At the DFT (r2SCAN) level, Co$_{14}$Cr$_{3}$Pr$_{2}$ in R$\bar{3}$m, no. 166 shows a formation energy of 0.18 eV/atom.
At the DFT (r2SCAN) level, Pd5Al in Pnma shows a formation energy of -0.46 eV/atom.